Formula & Space group & Method & High-frequency dielectric constant calculated with r2SCAN \\
\hline
GaLiGe$_{2}$Se$_{6}$ & Cc & r2SCAN, on the structure from HSEsol & 5.99 \\